Computed values

When F6IrLu (space group #148) is calculated with BLYP, the unit cell volume (hexagonal axes) is 377.1 Å³ and the number of atoms in the cell is 24.

When Cu4MgZn (space group #216) is calculated with HSE06 hybrid DFT, the cell volume V is 335.8 Å³ and the number of atoms in the cell is 24.